DFT (r2SCAN) gives rhombohedral VMo2C2 [R-3m] a modulus of elasticity in shear of 127 GPa and a Young's modulus (Y) of 332 GPa.